DFT results

r2SCAN+rVV10 predicts that LaCuPBr [R-3m] has a calculated smallest valence-to-conduction band separation at the same k-point of 1.26 eV.
r2SCAN+rVV10 predicts that C5H5ON3 [P-1] has a C 2p orbital occupancy per atom of 2.4, a C 2p-band center vs. VBM (occupied states) of -5.47 eV, a H 1s orbital occupancy per atom of 0.6, a H 1s-band center vs. VBM (occupied states) of -6.57 eV, an O 2p orbital occupancy per atom of 4.7 and an O 2p-band center vs. VBM (occupied states) of -2.93 eV.
r2SCAN+rVV10 with HSE06 band edges gives a Ni_Bi center in SrBi2O4 [C2/m] (Wyckoff 4i, at 0.42 0 0.73 in direct coordinates) (remark: further charges may be stable) a ZPL position for hole capture by a center of charge -1 of 2.05 eV, an E_rel (h⁺ capture at q = -1) of 0.94 eV, an average phonon energy ⟨ħω⟩ for hole trapping at a defect of charge -1 of 49 meV, a Huang–Rhys factor (lower bound) for hole capture in the -1 charge state of 19.0 and a PL peak position for radiative hole capture by the -1 charge state of 1.11 eV.
DFT-r2SCAN predicts that YRhGe2 [R-3m] has an interband contribution to ε2 at 3 eV of 9.7 and an interband contribution to ε2 at 5 eV of 11.
r2SCAN+rVV10 with HSE06 band edges gives a Pr_Ca center in Ca6Bi2AsP [P21/c] (crystallographic site 4e at (0.25, 0.69, 0.05), synthesis conditions most favoring the defect) (remark: further charges may be stable) a defect formation energy E^f for a mid-gap Fermi level of 0.57 eV.
DFT-r2SCAN gives Re14RuOs [Amm2] an atomic volume of 15 Å³ per atom.
Experimentally, CeO2 (Fm-3m) has a formation enthalpy of -1088.7 kJ/mol (cerianite, 298.15 K). optB86b-vdW predicts that ceria (CeO2) [Fm-3m] has a formation enthalpy of -3.6 eV/atom.
DFT-r2SCAN gives Co2PtNi3 [Amm2] a calculated E_gap of 0.0 eV.
rVV10 gives SnVS3Se [P3m1] a lowest optical phonon frequency at Γ (imaginary shown as negative) of 15.99 cm^-1.
DFT-r2SCAN gives a V_Cr^0 center in La2CrO6 [C2/c] (Cr-rich) a formation energy before relaxation of 16.00 eV and a change in total magnetic moment of 0.0 μ_B.
PBEsol+D3(BJ) predicts that Ag2GaBO4 [I-4] (remark: doubtful: it includes the strain energy of another functional's geometry) has a formation enthalpy of -1.3 eV/atom.
r2SCAN with HSE06 band edges gives Eu on Ca's site in Ca3AsN [Pnma] (site 4c at 0.01 0.25 0.04, in the growth that favours it most) a charge-state +1 formation energy (EF at the VB maximum) of -0.68 eV, a charge-state 0 formation energy (EF at the VB maximum) of 0.14 eV and a charge-state -1 formation energy (EF at the VB maximum) of 1.99 eV.
DFT-HSE06 predicts that Rb4GeS4 [P42/nmc] has a calculated smallest valence-to-conduction band separation at the same k-point of 3.60 eV and a calculated Eg (with SOC) of 3.59 eV.
r2SCAN+rVV10 predicts that Tl3AgU2Se6 [C2/m] has a magnetic moment of 0.3 μ_B/atom.
DFT-PBEsol predicts that BaAu2PbTe4 [I222] (cell parameters taken from BaAu2GeTe4) (remark: doubtful: it relaxed to a cell whose proportions differ from the given one's by over 8%) has an electronic DOS in a window of about ±0.2 eV centered on the Fermi energy of 0.371 states/eV per atom.
r2SCAN+rVV10 gives Rb2HfI4Br2 [I4/mmm] a dNN(Hf–Br) of 2.57 Å, a dNN(Hf–I) of 2.86 Å and a dNN(Rb–I) of 3.90 Å.
DFT-r2SCAN predicts that Y3Pd2Ge4 [C2/m] has a 4d-projected local density of states at the Fermi level per eV per yttrium atom of 0.46, a 4d-projected local density of states at the Fermi level per eV per palladium atom of 0.20, a 4s-projected local density of states at the Fermi level per eV per germanium atom of 0.020 and a 4p-projected local density of states at the Fermi level per eV per germanium atom of 0.23.
DFT-r2SCAN gives CaIn4 [Imma] a ρλ along the worst axis of 15.2 ×10⁻¹⁶ Ω m².
r2SCAN+rVV10 gives SrInBi [Pnma] a calculated E_gap of 0.0 eV.
r2SCAN+U predicts that defect antifluorite Li6CoO4 (at a temperature of 600 K) has a phonon thermal conductivity (κph) of 3.2 W/mK, a κL (isotopically pure) of 3.2 W/mK, a lattice thermal conductivity of a polycrystal with 100 nm grains of 2.9 W/mK, a phonon thermal diffusivity Dph of 0.74 mm²/s, a constant-volume volumetric heat capacity ρc_v of 4.27 MJ/(m³ K) and a heat-capacity-weighted anharmonic linewidth (% of frequency) of 6.7.
r2SCAN+D3(BJ) gives Sb2Se2Te [R-3m] (-1% uniaxial strain along [0001]) a strain energy per atom of 0.304 meV/atom and a uniaxial stress σ (positive in tension) of -0.303 GPa.
RS-DDH gives La2ZnPtO6 [R-3] a calculated minimum direct band gap of 3.548 eV.
PET-MAD-S 1.6 (machine-learned potential) predicts that Rb2LuSbTe4 [P2/m] has a bulk modulus of 28 GPa.
r2SCAN+rVV10 predicts that Bi2SbSe4 [C2/m] has a C_abs/V of a small sphere in water (400–700 nm) of 9.6 μm²/μm³ and a C_abs/V of a small sphere in water (700–1350 nm) of 3.3 μm²/μm³.